Calculated properties

Q: What does r2SCAN shifted to the HSE06 gap give for Sr2LaF8 (space group Immm, #71)?
A: The calculated excess of the optical onset over the energy gap is 0.06 eV, the optical absorption edge at 10 μm⁻¹ (direct transitions only) is 2.53 eV, the optical absorption coefficient for vertical transitions at a wavelength of 589 nm is 0.00 per μm and the limiting efficiency of a 0.5-micrometre-thick solar cell based on the direct absorption spectrum is 11.7 %.